Simulation summary

FePd3Cu2 (P4/mmm) by r²SCAN -> total spin moment per formula unit 3.95 μB
hexagonal Ti2MoB6 (titanium molybdenum boride) (P6/mmm) by r²SCAN -> total spin moment 0.00 μB per formula unit
BeAl2S4 (Fd-3m) by r²SCAN -> total magnetic moment 0.00 μB per formula unit
rhombohedral CrMo2Te4Se2 (R3m) by r²SCAN+rVV10 -> total magnetic moment 0.00 μB per formula unit